DFT results

When Hf2TaC3 (P-3m1) is calculated with PET-OMAD-S (machine-learned potential), the frequency of the lowest Γ-point optical mode (negative values denote imaginary frequencies) is 112.4 cm^-1, the mean coefficient of linear thermal expansion at T = 300 K is 5.843 ×10⁻⁶ K⁻¹, the CTE perpendicular to c at 300 K is 6.005 ×10⁻⁶ K⁻¹, the c-axis coefficient of thermal expansion (CTE) at 300 K is 5.520 ×10⁻⁶ K⁻¹, the heat-capacity-weighted average of the mode Grüneisen parameters at 300 K is 1.696 and the constant-pressure heat capacity at 300 K is 112.86 J/(mol K).
When monoclinic Co₃FeSe₈ (P2/m, no. 10) (double counting: fixed, kelvin: 600) is calculated with PBEsol+DMFT at 600 K with a fixed double counting, the relative DMFT spectral weight of the magnetic ions at the poorer gap edge (taken as 0 for no gap or a gap set by a wide band) is 0.0 % and the electronic heat capacity coefficient by DMFT is 54 mJ/(mol K²).
We ran r2SCAN, harmonic, at constant volume on cubic RbTaF₆ (Fm3̄m, no. 225) and found that its CV(298 K) from r2SCAN harmonic phonons is 168.8 J/(mol K).
We ran DFT (PBEsol) on rhombohedral SnSi₃ (R3m, no. 160) and found that its frequency of the lowest Γ-point optical mode (negative values denote imaginary frequencies) is 73.71 cm^-1, its mean coefficient of linear thermal expansion at T = 300 K is 3.839 ×10⁻⁶ K⁻¹, its CTE perpendicular to c at 300 K is 3.831 ×10⁻⁶ K⁻¹, its c-axis coefficient of thermal expansion (CTE) at 300 K is 3.856 ×10⁻⁶ K⁻¹, its heat-capacity-weighted average of the mode Grüneisen parameters at 300 K is 0.560 and its constant-pressure heat capacity at 300 K is 85.60 J/(mol K).